Calculated properties

At the PET-OMAD-S+D3(BJ) (machine-learned potential) level, MgBeSnPbP4 (Aem2, no. 39) shows a conventional cell volume (Z = 4) of 698.3 Å³.
At the r2SCAN level, calcium ferrite-type MgAl2O4 (Pnma) shows a conventional cell volume (28 atoms) of 239.4 Å³.
According to r2SCAN+rVV10, Ag(C2H6N2S)(CN) (P-1, no. 2) has a conventional cell volume of 310.8 Å³ and a number of atoms in the cell of 28.
According to PBEsol, monoclinic indium germanate has a conventional cell volume (Z = 2) of 286.2 Å³.
At the MACE-MPA-0+D3(BJ) (machine-learned potential) level, rhombohedral LaGaO3 (R-3c) shows a conventional cell volume (hexagonal axes, 30 atoms) of 356.8 Å³.
At the r2SCAN level, La2RhIr3Sb4 (P-4m2, no. 115) shows a conventional cell volume of 219.2 Å³ and a number of formula units Z of 1.
At the r2SCAN level, MgScAlO4 (P2/m, no. 10) shows a conventional cell volume (14 atoms) of 150.1 Å³.
At the r2SCAN level, Hf2GaC (R3m, no. 160) shows a conventional cell volume (hexagonal axes, 12 atoms) of 195.1 Å³.
According to PBEsol, MgRh4Al3 (Im-3m, no. 229) has a conventional cell volume (16 atoms) of 213.8 Å³ and a volume per atom of 13.36 Å³.
According to PBEsol, half-Heusler MgCuSb (F-43m, no. 216) has a conventional cell volume of 233.9 Å³, a number of atoms in the cell of 12 and a volume per atom of 19.49 Å³.
According to r2SCAN, TbPt2Cu3 (P6/mmm, no. 191) has a conventional cell volume of 95.64 Å³ and a number of formula units Z of 1.
At the PBEsol level, Hg3InGa2C3 (P-62m, no. 189) shows a conventional cell volume (Z = 1) of 156.7 Å³.
At the PBEsol level, GaAl2P3 (P3m1) shows a conventional cell volume (Z = 1) of 122.1 Å³ and a volume per atom of 20.35 Å³.
At the PBEsol level, PZT 50/50 (Cm, no. 8) shows a conventional cell volume (20 atoms) of 271.8 Å³.
According to r2SCAN, hafnium tin carbide MAX phase has a conventional cell volume of 138.5 Å³, a number of atoms in the cell of 8 and a volume per atom of 17.31 Å³.
According to HSE06, rock-salt lithium chloride (Fm-3m, no. 225) has a conventional cell volume of 134.2 Å³ and a number of atoms in the cell of 8.